Computed values

According to BEEF-vdW, In2Mg2IBr3Cl2 in Fmmm (remark: doubtful: the cell and its end members may not have kept one structure) has an energy of mixing from MgInBr2Cl and MgInI2Cl in the P4/mmm structure of 6.428 meV/atom.
According to r²SCAN+U, Li4Cu3MnP4O16 in Pm has a nearest neighbours (P–O) of 1.52 Å, a nearest neighbours (Cu–O) of 1.93 Å, a nearest neighbours (Li–O) of 2.06 Å and a nearest neighbours (Mn–O) of 2.10 Å.
According to r²SCAN+rVV10, Al(OH)2At·2H2O in C2/c has an electrons per atom (filled shells, Al 3p) of 0.7, a band centre from the valence band top (filled shells, Al 3p) of -5.34 eV, an electrons per atom (filled shells, O 2p) of 5.1, a band centre from the valence band top (filled shells, O 2p) of -4.83 eV, an electrons per atom (filled shells, H 1s) of 0.4 and a band centre from the valence band top (filled shells, H 1s) of -7.64 eV.
According to r²SCAN with spin–orbit coupling, PtNi2FeN in P4/mmm has a spin magnetisation of 0.90 T.
According to r2SCAN, VW6Mo in P4/mmm has a field gradient Vzz (V) of -0.27 ×10²¹ V/m², a field gradient's asymmetry (V) of 0.00, a quadrupole coupling size (V) of 0.341 MHz, a highest NQR line (V) of 0.073 MHz, a field gradient Vzz (Mo) of 0.51 ×10²¹ V/m² and a field gradient's asymmetry (Mo) of 0.00.
At the r²SCAN+rVV10 level, Nb3TiAg8Sr3O13 in P-1 shows a spin polarisation of the current, negative for the minority spin of 0.00 %.
According to r2SCAN, parkerite-type Bi2Ni3Se2 has a colour CIELAB (L*) of 77, a colour CIELAB (a*) of 1, a colour CIELAB (b*) of 1 and a colour CIELAB (C*) of 1.
At the r2SCAN level, the Nb2Zr2C3 (101) surface in C2/m shows a surface energy of 2.14 J/m2.
According to r2SCAN, In2Pd9Ti in P4/mmm has an electrons per atom (filled shells, In 5p) of 1.9 and a band centre from the Fermi level (filled shells, In 5p) of -3.65 eV.
According to r2SCAN, SrO in P42/mnm has a lowest optical phonon at the zone centre (negative if imaginary) of 46.32 cm⁻¹.
At the HSE06 with spin–orbit coupling level, holes in WMoS4 in Amm2 shows a highest power factor over relaxation time (with a coefficient of at least 100 microvolt per K, 300 K) of 3.6 ×10¹⁰ W/(m K² s), a highest power factor over relaxation time (with a coefficient of at least 100 microvolt per K, 600 K) of 10 ×10¹⁰ W/(m K² s) and a highest power factor over relaxation time (with a coefficient of at least 100 microvolt per K, 900 K) of 24 ×10¹⁰ W/(m K² s).
According to r2SCAN, CuRuSc4 in P4/mmm has a field gradient Vzz (Ru) of 7.51 ×10²¹ V/m², a field gradient's asymmetry (Ru) of 0.00, a quadrupole coupling size (Ru) of 83.5 MHz, a highest NQR line (Ru) of 25.1 MHz and a field gradient Vzz (Cu) of 0.00 ×10²¹ V/m².